Simulation summary

HSE06 predicts that La2Au6Tl (No. 164) has a unit cell volume (Z = 1) of 207.8 Å³.
vdW-DF-cx predicts that ZrAl (No. 123) has a unit-cell volume (Z = 1) of 37.70 Å³.
PET-MAD-S 1.6 (machine-learned potential) gives Ba3Sn2 (No. 96) a volume of the conventional unit cell of 792.6 Å³ and a number of formula units Z of 4.
MACE-MPA-0 (machine-learned potential) predicts that ZrMoSi4 (No. 22) has a unit cell volume (24 atoms) of 360.7 Å³.
HSE12s predicts that hcp metallic lithium (No. 194) has a unit cell volume of 41.75 Å³ and a number of atoms in the cell of 2.
r2SCAN predicts that B11 TiAg (No. 129) has a cell volume V of 68.53 Å³ and a number of atoms in the cell of 4.
BLYP predicts that ZrMoC2 (No. 160) has a cell volume V (hexagonal axes, Z = 3) of 146.1 Å³.
PBEsol gives NbRh (No. 65) a unit cell volume (Z = 4) of 123.1 Å³ and a volume per atom of 15.39 Å³.
PBE gives ZrTiV2N4 (P2/m) (remark: doubtful) a cell volume of 78.55 Å³ and a number of atoms in the cell of 8.
PBEsol gives HfW5N6 (No. 187) a cell volume of 123.1 Å³ and a number of atoms in the cell of 12.
r2SCAN predicts that Mg3IrAg2In3 (No. 189) has a conventional cell volume (Z = 1) of 174.2 Å³.
r2SCAN+rVV10 gives SbBO3 (No. 9) a unit cell volume (Z = 4) of 273.6 Å³ and a volume per atom of 13.68 Å³.